Computed values

DFT-r2SCAN gives the Ba-Zn-Al compound BaZn2Al2 (No. 139) a principal component of the electric field gradient at the barium site of 3.07 ×10²¹ V/m², a ηQ(Ba) of 0.00, a modulus of the barium nuclear quadrupole coupling e²Qq/h of 17.5 MHz, a highest nuclear quadrupole resonance frequency of barium of 8.75 MHz, a principal component of the electric field gradient at the zinc site of -2.21 ×10²¹ V/m² and a ηQ(Zn) of 0.00.